Calculated properties

Sr$_{4}$V$_{2}$O$_{4}$(Se$_{2}$O$_{5}$)(SeO$_{3}$)$_{4}$ (space group Fdd2, orthorhombic) was studied in RPBE (remark: it relaxed far from the starting structure), where its unit-cell volume equals 4636 Å³ and its number of formula units Z equals 8.
Within DFT-r2SCAN, Ag$_{7}$V$_{8}$O$_{24}$ (space group P2, monoclinic) is found to have a conventional cell volume of 567.8 Å³, a number of formula units Z of 1 and a volume per atom of 14.56 Å³.
Mg$_{5}$Zn$_{4}$Sn (space group P4/mmm, tetragonal) was studied in DFT-r2SCAN, where its cell volume equals 186.5 Å³ and its number of atoms in the cell equals 10.
Within r2SCAN+U, Cs$_{2}$CoPdF$_{6}$ (space group Fm$\bar{3}$m, cubic) is found to have a cell volume of 635.6 Å³, a number of atoms in the cell of 40 and a volume per atom of 15.89 Å³.
CaGa (space group Cmcm) was studied in CHGNet 0.3.0 (machine-learned potential) (remark: doubtful: it relaxed to a cell whose proportions differ from the given one's by over 8%), where its unit cell volume (Z = 4) equals 209.9 Å³.
Within MACE-MPA-0 (machine-learned potential), Ga$_{3}$AlN$_{3}$As (space group Amm2, orthorhombic) is found to have a cell volume (Z = 2) of 227.3 Å³.
TiTa$_{2}$NbO$_{8}$ (space group Immm, orthorhombic) was studied in CHGNet 0.3.0 (machine-learned potential), where its unit cell volume equals 283.4 Å³ and its number of atoms in the cell equals 24.
beta1-Mg$_{3}$In was studied in DFT-r2SCAN, where its unit cell volume (hexagonal axes, Z = 12) equals 1065 Å³.
YPd$_{2}$Al$_{3}$ (space group P6/mmm, hexagonal) was studied in PET-OMAD-S (machine-learned potential), where its unit cell volume (6 atoms) equals 103.1 Å³.
Hf2S2TeSe (space group Pmc21) was studied in rev-vdW-DF2, where its unit-cell volume equals 304.1 Å³ and its number of formula units Z equals 2.
Within r2SCAN+D3(BJ), C$_{16}$H$_{10}$HgN$_{4}$O$_{2}$ (space group P$\bar{1}$, triclinic) is found to have a volume of the unit cell of 337.0 Å³ and a number of atoms in the cell of 33.
Na$_{2}$PdC$_{2}$ (space group P$\bar{3}$m1, trigonal) was studied in DFT-PBE, where its unit-cell volume equals 92.28 Å³ and its number of atoms in the cell equals 5.
Cd$_{3}$HgS$_{4}$ (space group Cmmm, orthorhombic) was studied in PET-OMat-S (machine-learned potential), where its unit cell volume equals 345.0 Å³, its number of atoms in the cell equals 16 and its volume per atom equals 21.57 Å³.
Ir$_{2}$PdGa$_{3}$ (space group P4/mmm, tetragonal) was studied in MACE-MPA-0 (machine-learned potential), where its unit cell volume (6 atoms) equals 86.54 Å³.
Within DFT-r2SCAN, MoCu3S4 (space group Imm2) is found to have a volume of the unit cell of 619.6 Å³ and a number of formula units Z of 4.
K$_{2}$Ta$_{3}$Ru$_{8}$In$_{2}$Sn$_{5}$ (space group P4/mmm, tetragonal) was studied in r2SCAN+rVV10, where its cell volume equals 369.2 Å³, its number of atoms in the cell equals 20 and its volume per atom equals 18.46 Å³.
MoNiP$_{2}$ (space group P$\bar{3}$m1, trigonal) was studied in r2SCAN+rVV10, where its cell volume V equals 53.12 Å³ and its number of formula units Z equals 1.
Within DFT-PBE, rhodium ditelluride (space group Pnnm, orthorhombic) is found to have a unit-cell volume (Z = 2) of 150.7 Å³.
AgAlS2 (space group Pna21) was studied in DFT (LDA), where its unit cell volume equals 322.9 Å³, its number of formula units Z equals 4 and its volume per atom equals 20.18 Å³.
Within DFT-HSE06, BaAu$_{2}$Si (space group R3m, rhombohedral) is found to have a unit cell volume (hexagonal axes, Z = 3) of 304.8 Å³.
BaSrF4 (space group I41/amd) was studied in DFT-r2SCAN, where its unit cell volume equals 430.8 Å³ and its number of formula units Z equals 4.
PbMg3Ga8Sn4N16 (space group I-4m2) was studied in r2SCANh, where its unit cell volume (Z = 2) equals 827.5 Å³.
Within DFT-r2SCAN, olivine-type Mg$_{2}$SnSe$_{4}$ is found to have a volume of the unit cell of 710.1 Å³ and a number of atoms in the cell of 28.
Within DFT-r2SCAN, TiTa$_{3}$Al$_{2}$C$_{2}$ (space group P3m1, trigonal) is found to have a conventional cell volume of 113.0 Å³ and a number of atoms in the cell of 8.
Within SevenNet-l3i5 (machine-learned potential), Ni3AuCu2Sn2 (space group Amm2) is found to have a unit cell volume (Z = 2) of 232.8 Å³ and a volume per atom of 14.55 Å³.
Within r2SCAN+rVV10, YCrNbO$_{7}$ (space group R$\bar{3}$, rhombohedral) is found to have a cell volume (hexagonal axes, Z = 6) of 772.2 Å³ and a volume per atom of 12.87 Å³.
Within PET-OMAD-S (machine-learned potential), Si (space group Pm-3m) is found to have a unit cell volume of 15.81 Å³, a number of atoms in the cell of 1 and a volume per atom of 15.81 Å³.
Fe$_{5}$Ge (space group C2/m, monoclinic) was studied in DFT-r2SCAN (remark: doubtful), where its cell volume (12 atoms) equals 143.7 Å³.
Within DFT-r2SCAN, LuGaO$_{3}$ (space group P6$_{3}$cm, hexagonal) is found to have a volume of the unit cell (30 atoms) of 354.0 Å³ and a volume per atom of 11.80 Å³.
Within SCAN+rVV10, InGa$_{2}$Sb$_{3}$ (space group I$\bar{4}$m2, tetragonal) is found to have a volume of the conventional unit cell (Z = 2) of 364.7 Å³ and a volume per atom of 30.39 Å³.
Within revPBE, CuSO4 (space group Pnma) (remark: it relaxed far from the starting structure) is found to have a volume of the unit cell (24 atoms) of 319.7 Å³.
BaWS$_{4}$ (space group I4$_{1}$/a, tetragonal) was studied in SevenNet-0+D3(BJ) (machine-learned potential), where its unit cell volume (24 atoms) equals 659.1 Å³.